| Formula | Symmetry | System | Method | Result | experimental value |
|---|---|---|---|---|---|
| Ca2NiCu intermetallic | P2_1/m | - | r2SCAN | electrons per atom (filled shells, Ni 3d) 9.1; band centre from the Fermi level (filled shells, Ni 3d) -1.27 eV; electrons per atom (filled shells, Cu 3d) 9.8; band centre from the Fermi level (filled shells, Cu 3d) -3.08 eV | - |
| orthorhombic Ga2Se3 | - | - | r2SCAN+rVV10 and r2SCAN | strongest Raman line 143 cm-1; strongest Raman line percent of area 63; strongest Raman line efficiency 5100 ×10⁻⁹ per cm per sr; total Raman efficiency 8100 ×10⁻⁹ per cm per sr; mean electronic permittivity 6.97 | Ga2Se3 (phase not stated): electronic permittivity 8.9 |
| beta-Si3N4 | - | tin on the silicon site (Sn_Si), in the growth limit that most favours this defect | r2SCAN with HSE06 band edges | formation energy with Fermi level at valence band top (charge 0) 2.90 eV; formation energy with Fermi level at valence band top (charge -1) 8.05 eV; formation energy with Fermi level at valence band top (charge -2) 11.40 eV; formation energy with Fermi level at valence band top (charge -3) 17.68 eV; formation energy with Fermi level at valence band top (charge -4) 23.24 eV | - |
| Y2AuSi2 (yttrium gold silicide) | P4/mbm | - | r2SCAN | field gradient Vzz (Y) -4.55 ×10²¹ V/m²; field gradient's asymmetry (Y) 0.84; field gradient Vzz (Si) -4.20 ×10²¹ V/m²; field gradient's asymmetry (Si) 0.47 | - |
| MgIn12Bi3 | P4/mmm | - | r2SCAN | permittivity at 633 nm (ε1) -30; permittivity at 633 nm (ε2) 21 | - |
| Co2PuBr8 (cobalt plutonium bromide) | C2/m | - | HSE06 | sizes of the largest moments within atomic spheres (Pu) 4.14 μB; sizes of the largest moments within atomic spheres (Co) 2.58 μB | - |
| TaW3 intermetallic | P4/mmm | zirconium on the tantalum site (Zr_Ta), on 1 of 8 sublattice sites | PBEsol | substitution energy 0.68 eV | - |
| Ba3YFe2O8 | P-3m1 | - | r2SCAN+U | mean Bader basin volume (Ba) 24.4 Å³; mean Bader basin volume (Y) 11.8 Å³; mean Bader basin volume (Fe) 9.3 Å³; mean Bader basin volume (O) 15.9 Å³ | - |
| La4MgFe intermetallic | F-43m | - | r2SCAN | largest spin moment within a sphere 2.37 μB; mean spin splitting in the top 1 eV of filled states 0.023 eV; mean spin splitting in the bottom 1 eV of empty states 0.024 eV; best other order less best altermagnet 2.8 meV per magnetic atom | - |
| Sr2CaP4 (strontium calcium phosphide) | Fdd2 | evaluated at temperature T = 600 K | r2SCAN+rVV10 | frequency below which heat is carried in 100 nm grains (50%) 48 cm-1; frequency below which heat is carried in 100 nm grains (90%) 114 cm-1 | - |
| RbAgRuF6 | P312 | - | r2SCAN shifted to the HSE06 gap | calculated onset above band gap 0.00 eV; onset of direct absorption at 10 per μm 3.59 eV; direct absorption at 589 nm 0.00 per μm; efficiency of an ideal solar cell 0.5 μm thick by direct absorption 6.4 % | - |
| Cu2ZnO4 (copper zinc oxide) | Fd-3m | evaluated at temperature T = 300 K | r2SCAN | frequency below which heat is carried (50%) 71 cm-1; frequency below which heat is carried (90%) 200 cm-1 | - |
| Al3AgAs2Te2 | P-4m2 | - | PBEsol | elastic constant C33 85.19 GPa; elastic constant C44 27.95 GPa; Poisson's ratio (Hill average) 0.323; longitudinal speed of sound in a polycrystal 4.433 km/s; transverse speed of sound in a polycrystal 2.267 km/s; elastic Debye temperature 254.3 K | - |
| Ca5As3F | I4/mcm | holes | HSE06 + spin-orbit coupling | highest power factor over relaxation time (300 K) 5.8 ×10¹⁰ W/(m K² s); highest power factor over relaxation time (600 K) 18 ×10¹⁰ W/(m K² s); highest power factor over relaxation time (900 K) 30 ×10¹⁰ W/(m K² s) | - |
| BeTe (beryllium telluride) | F-43m | - | HSE06+D3 | static dielectric constant 7.8 | - |
| PmBiO4 | C2/c | - | r2SCAN | hole mass (at 14° from the normal to the ab plane) 2.9 m_e; hole mass (along b) 4.6 m_e; hole mass (at 14° from a) 5.3 m_e | - |
| Zr2SnS6 (zirconium tin sulfide) | C2/m | lattice fixed to that of Zr2TiS6 | r2SCAN | calculated smallest direct gap 1.310 eV | - |
| Cu3Al intermetallic | P3m1 | (11-20) face, thickness t = 5.3 Å | HSE06 | work function 4.13 eV | - |
| NaZnZr2F11 | C2/m | holes | HSE06 + spin-orbit coupling | highest power factor over relaxation time (300 K) 16 ×10¹⁰ W/(m K² s); highest power factor over relaxation time (600 K) 19 ×10¹⁰ W/(m K² s); highest power factor over relaxation time (900 K) 20 ×10¹⁰ W/(m K² s) | - |
| Hf2TiC2 (hafnium titanium carbide) | C2/m | - | r2SCAN | reflectance (450 nm) 40 %; reflectance (550 nm) 40 %; reflectance (633 nm) 43 %; reflectance (650 nm) 44 % | - |
| CuAuGa2Se4 (copper gold gallium selenide) | I-42m | - | r2SCAN | volume 23.1 Å³ per atom | - |
| SrAl2O4 (strontium aluminum oxide) | P2_1 | oxygen interstitial (O_i) | r2SCAN with HSE06 band edges | emission width at 300 K (hole capture at charge -2) 0.71 eV | - |
| Hf2Ir2BiSb | Pm | - | r2SCAN | volume 21.4 Å³ per atom | - |
| K3Rb3Te2SSe3 | R3 | - | PET-OMat-S (machine-learned potential) | volume 40.6 Å³ per atom | - |